DFT results

Compound  Symmetry  System  Method  Remark  Result
Ba2BiO6Os  R-3, No. 148  -  mBEEF  not the ground state  energy of formation -2.0 eV per atom
Co2CuO4  R3m, No. 160  -  HSE06  -  sizes of the largest moments within atomic spheres (Co) 2.45 μB; sizes of the largest moments within atomic spheres (Cu) 1.06 μB; sizes of the largest moments within atomic spheres (O) 0.14 μB
Ag2Al8Ni3Rh3  P4/mmm, No. 123  fixed Rh3Ni3Cu2Al8 cell  HSEsol  -  density of states within about 0.4 eV of the Fermi level 0.276 states/eV per atom
AgLi3Pb2Te4  P3m1, No. 156  -  HSE06  -  calculated least direct gap 1.50 eV
Au2La3Rh7  C2/m, No. 12  neutral La on the Au site, 36-atom simulation cell, with respect to the elemental phases  PBEsol  -  defect formation energy -0.1 eV
BMg  R-3m, No. 166  -  r²SCAN  -  energy of formation -0.1 eV per atom
CeS4Tl2Y  P2/m, No. 10  -  r2SCAN+rVV10  -  electron mass (at 2° from c) 2.9 m_e; electron mass (along b) 3.8 m_e; electron mass (at 2° from the normal to the bc plane) 6.3 m_e
β-Al2Ca3N4(100) surface  -  -  r²SCAN  -  surface ionization energy 2.1 eV